Computed values

At the r2SCAN level, cubic NaB2H8 [#225] shows a cell volume V (44 atoms) of 352.9 Å³ and a volume per atom of 8.020 Å³. At the r2SCAN+rVV10 level, tetragonal ScSi2TaO8 [#82] shows a conventional cell volume (Z = 2) of 223.6 Å³. At the r2SCANh level, triclinic CrIn14Ge6S28 [#2] shows a unit cell volume (49 atoms) of 1120 Å³. According to SevenNet-0 (machine-learned potential), orthorhombic MnVO4 [#65] has a cell volume of 127.9 Å³ and a number of formula units Z of 2. At the SevenNet-l3i5 (machine-learned potential) level, cubic AlTi3C [#221] shows a unit cell volume of 73.10 Å³ and a number of atoms in the cell of 5. According to r2SCAN+rVV10, α-Bi2O5Se [#39] has a cell volume (Z = 8) of 1007 Å³. At the r2SCAN+D3(BJ)-ATM level, hexagonal SnZrScC [#187] shows a cell volume V (Z = 2) of 143.5 Å³. According to PBEsol, ScYAlN3 [P-3m1] has a unit-cell volume (Z = 2) of 134.8 Å³ and a volume per atom of 11.24 Å³. At the PW91 level, Cs [Im-3m] shows a unit cell volume (2 atoms) of 230.8 Å³. At the AM05 level, tetragonal InCdRh2 [#123] shows a unit cell volume (Z = 1) of 64.72 Å³. According to r2SCAN, monoclinic BeCu8Pt16Lu7 [#8] has a conventional cell volume (64 atoms) of 1017 Å³ and a volume per atom of 15.89 Å³. At the r2SCAN+rVV10 level, orthorhombic SnSr2F6 [#63] shows a unit cell volume (36 atoms) of 611.6 Å³.